DFT-r2SCAN run on Ni2GeSi (space group Pmc2_1, no. 26) finished: rms displacement along one axis at 298 K (Ni) = 0.071 Å, rms displacement along one axis at 298 K (Ge) = 0.069 Å, rms displacement along one axis at 298 K (Si) = 0.074 Å